Task: estimate the r2SCAN result for Y2FeAgC (yttrium iron silver carbide) [#123].
Answer: cell volume V 93.85 Å³, number of formula units Z 1 and volume per atom 18.77 Å³

Task: estimate the PBEsol result for Nb4MoAs4 (niobium molybdenum arsenide) [#87].
Answer: cell volume V (Z = 2) 323.1 Å³ and volume per atom 17.95 Å³